Calculated properties

Crystal; Space group; Case; Method; Remark; Maximum PF/τ at 300 K with a Seebeck coefficient of at least 100 μV/K in magnitude [×10¹⁰ W/(m K² s)]
GeN4SnZn2; No. 31; hole-type charge carriers; r2SCAN + spin-orbit coupling; The undoped crystal's own electrons and holes change the coefficient by 10 μV/K or more up to 10¹⁸ per cm³ at 900 K, and the second set's often at heavier doping and lower temperature too. Those values hang on the gap, and on giving electrons and holes the same relaxation time. r2SCAN usually makes a gap too narrow. HSE06 gives these bands a gap of 1.94 eV; 6.2